Computed values

With AM05, we obtain for tetragonal Y2PdZn [No. 123] a unit cell volume of 85.40 Å³, a number of atoms in the cell of 4 and a volume per atom of 21.35 Å³.
Calculations on monoclinic Ge3Si3N8 [No. 6] with PET-OMat-S (machine-learned potential) yield a unit cell volume of 162.8 Å³, a number of formula units Z of 1 and a volume per atom of 11.63 Å³.
With MACE-MPA-0 (machine-learned potential), we obtain for tetragonal In2GaP2As [No. 119] a unit cell volume of 306.9 Å³ and a number of formula units Z of 2.
Calculations on YInGa2Al2N6 [C2] with SevenNet-l3i5+D3(BJ) (machine-learned potential) yield a unit cell volume of 307.4 Å³, a number of atoms in the cell of 24 and a volume per atom of 12.81 Å³.
Calculations on trigonal ZnTiN2 (zinc titanium nitride) [No. 156] with r2SCANh yield a unit cell volume (Z = 1) of 42.08 Å³.
Calculations on elpasolite Cs2NaLuCl6 with N12 yield a unit cell volume (40 atoms) of 1218 Å³ and a volume per atom of 30.45 Å³.
Calculations on rhombohedral Cd4SeTe3 [No. 160] with GGA-PBEsol yield a unit cell volume (hexagonal axes) of 784.1 Å³, a number of formula units Z of 3 and a volume per atom of 32.67 Å³.
Calculations on trigonal Mo2Ga3Al7 [No. 150] with r²SCAN yield a unit cell volume of 182.2 Å³ and a number of atoms in the cell of 12.
Calculations on monoclinic Ti3CO3 [No. 11] with r²SCAN yield a unit cell volume of 149.0 Å³ and a number of atoms in the cell of 14.
Calculations on tetragonal TiAuZn2 [No. 123] with MACE-MPA-0 (machine-learned potential) yield a unit cell volume (4 atoms) of 63.99 Å³.
With r2SCAN+U, we obtain for TiGeO2 [Pmmn] a unit cell volume (8 atoms) of 109.1 Å³.
Calculations on rhombohedral Bi2Se2Te [No. 160] with PET-OMAD-S+D3(BJ) (machine-learned potential) yield a unit cell volume (hexagonal axes) of 421.7 Å³ and a number of atoms in the cell of 15.